Simulation summary

r²SCAN+rVV10 predicts that a-Ti₀.₅Al₀.₂Te₀.₃O₁.₉ (remark: a learned potential made the glass) has a density of 4.314 g/cc, a modulus of elasticity of 86.785 GPa, a cation coordination number (mean) of 4.828, an average nearest-neighbor bond length of 1.905 Å and an energy of formation from the elements of -2.593 eV per atom.
HSE06 predicts that Na₂Cr₂AsS₆ (C2/m, #12) has a calculated minimum direct energy gap of 1.74 eV.
r²SCAN predicts that Y₂Ni₂Pt₅Ga (P4/mbm, #127) has an absolute value of the spin moment μS at the Ni site (SOC included) of 0.24 Bohr magnetons and a net spin moment μS from a spin-orbit calculation of 0.57 μB per formula unit.
HSE06+D3(BJ) gives Cu₂SbNS₈ (C2, #5) a conduction-band effective mass of 1.64 m0.
r²SCAN gives CoBi₃ (P2₁/c, #14) a density of 10.19 g/cc, an energy above the convex hull of competing phases of 146 meV atom⁻¹, a crystal binding energy relative to isolated atoms of 2.75 eV per atom and a density of states at the Fermi energy of 0.41 per eV per atom.
r²SCAN with HSE06 band edges predicts that a S substitutional on O in TeSeO₄ (Cc, #9) (4a site at (0.5, 0.25, 0.82)) (remark: further charges may be stable) has a no-phonon line energy for hole trapping by the defect in charge state -2 of 2.49 eV, a Franck–Condon relaxation energy on hole trapping by the -2 charge state of 0.92 eV, an average phonon energy ⟨ħω⟩ for hole trapping at a defect of charge -2 of 46 meV, a lower limit on the Huang–Rhys factor for hole capture by a center of charge -2 of 20.2, a ΔEb (classical, nonradiative hole capture, q = -2) of 0.67 eV and a PL peak position for radiative hole capture by the -2 charge state of 1.57 eV.
HSE06 gives the (001) surface plane of Sc₂ZnN (Cmcm, #63) (4.4-Å-thick slab) (remark: doubtful: it includes the strain energy of another functional's geometry) a surface formation energy of 1.34 J/m².
PBEsol gives LuMo5 (P4/mmm) a compression modulus of 194 GPa.
HSE06 gives the F 1s core level of ZrVF6 (Fm-3m) a binding energy relative to the valence band maximum of 684.70 eV.
r²SCAN predicts that V₅Ge₂B (I4/mcm, #140) has a ΔHf of -0.50 eV per atom.
r²SCAN predicts that LaYAg₄ (Cmmm, #65) has an EFG Vzz (La) of 1.27 ×10²¹ V/m², a La quadrupolar asymmetry parameter ηQ of 0.72, an unsigned quadrupole coupling constant (QCC) of La of 6.35 MHz, a highest-frequency La NQR line of 1.29 MHz, an EFG Vzz (Y) of -1.36 ×10²¹ V/m² and an Y quadrupolar asymmetry parameter ηQ of 0.30.
r²SCAN gives NaNbO2 (P63/mmc) (at 600 K) a median MFP of heat-carrying phonons of 16 nm, a median speed of heat-carrying phonons of 4.1 km/s and a median phonon scattering time for heat-carrying modes of 4.0 ps.